{"formula": "Lu₂Ni₂Pb", "sg": "Cmmm, #65", "xc": "r2SCAN+rVV10", "cell volume V [Å³]": 579.0, "number of atoms in the cell": 30}
{"formula": "chalcopyrite copper aluminum ditelluride", "xc": "r²SCAN", "cell volume V (Z = 4) [Å³]": 439.2}